DFT-r2SCAN predicts that Ti7Mg14O12N9 (P3m1) has an atomic volume of 9.4 Å3/atom.